We ran rVV10 on BP in P-6m2 (-3% uniaxial strain along [1-100], other dimensions held) and found that its minimum optical phonon frequency ω_min at the Γ point (imaginary modes negative) is 35.96 cm⁻¹.
When orthorhombic Pt4MoZr in Pmmm is calculated with r2SCAN meta-GGA, the minimum optical phonon frequency ω_min at the Γ point (imaginary modes negative) is 71.06 cm⁻¹.
We ran GGA-PBEsol on monoclinic ZrO2 in P21/c (-3.6% uniaxial strain parallel to [010]) and found that its minimum optical phonon frequency ω_min at the Γ point (imaginary modes negative) is 92.46 cm⁻¹, its directionally averaged lattice thermal conductivity κL at room temperature is 10.86 W/m-K and its lattice thermal conductivity (κxx + κyy + κzz)/3 at room temperature with one isotope per element is 10.97 W/m-K. Experimentally, unstrained ZrO2 (monoclinic, P21/c) has a thermal conductivity of 7.1 W/(m K) (ceramic, 298 K).
When orthorhombic TiGeO4 in Cmmm (+1.5% uniaxial strain parallel to [001]) is calculated with GGA-PBEsol, the minimum optical phonon frequency ω_min at the Γ point (imaginary modes negative) is 106.0 cm⁻¹, the directionally averaged lattice thermal conductivity κL at room temperature is 16.94 W/m-K and the lattice thermal conductivity (κxx + κyy + κzz)/3 at room temperature with one isotope per element is 17.18 W/m-K.
We ran PET-OMat-S (machine-learned potential) on rhombohedral MnRu in R-3m (constrained to the NiMn lattice) and found that its minimum optical phonon frequency ω_min at the Γ point (imaginary modes negative) is 131.4 cm⁻¹.
We ran SevenNet-l3i5 (machine-learned potential) on tetragonal MoNb7Al4 in I4/mmm (remark: doubtful: it relaxed to a cell whose proportions differ from the given one's by over 8%) and found that its minimum optical phonon frequency ω_min at the Γ point (imaginary modes negative) is -31.24 cm⁻¹.
We ran r2SCAN meta-GGA on Ba2Hg3Ga in Pmm2 and found that its minimum optical phonon frequency ω_min at the Γ point (imaginary modes negative) is 39.82 cm⁻¹.
We ran SevenNet-l3i5 (machine-learned potential) on Ni4Zn3Al in I4/mmm and found that its minimum optical phonon frequency ω_min at the Γ point (imaginary modes negative) is 135.7 cm⁻¹.
We ran HSE06+D3(BJ) on triclinic C16H22O8 in P-1 (pressure: 2 GPa) (remark: doubtful: the cell isn't fully relaxed) and found that its minimum optical phonon frequency ω_min at the Γ point (imaginary modes negative) is 65.20 cm⁻¹.
We ran MEAM (force field) on Mn3CoNi2 in Pmmm (remark: not the ground state) and found that its minimum optical phonon frequency ω_min at the Γ point (imaginary modes negative) is 93.20 cm⁻¹.
When MoPdNi2Ge2 in P4mm (-1% uniaxial strain along [001]) is calculated with SevenNet-l3i5 (machine-learned potential), the minimum optical phonon frequency ω_min at the Γ point (imaginary modes negative) is 80.89 cm⁻¹.
We ran GGA-PBEsol on InAsO4 in I41/a and found that its minimum optical phonon frequency ω_min at the Γ point (imaginary modes negative) is 119.6 cm⁻¹, its direction-averaged optical dielectric constant is 4.832 and its static refractive index n(0) averaged over directions is 2.198.
When orthorhombic PtTi5 in Cmmm is calculated with GGA-PBEsol, the minimum optical phonon frequency ω_min at the Γ point (imaginary modes negative) is 91.67 cm⁻¹.
We ran r2SCAN meta-GGA on monoclinic GaIn2Au3O6 in C2/m and found that its minimum optical phonon frequency ω_min at the Γ point (imaginary modes negative) is 56.14 cm⁻¹.
We ran MACE-MPA-0 (machine-learned potential) on Ba3Sr2SnS6 in C2 and found that its minimum optical phonon frequency ω_min at the Γ point (imaginary modes negative) is 39.92 cm⁻¹.
When cubic GeP2 in Pa-3 (pressure: 16 GPa) is calculated with DFT-LDA, the minimum optical phonon frequency ω_min at the Γ point (imaginary modes negative) is 94.40 cm⁻¹.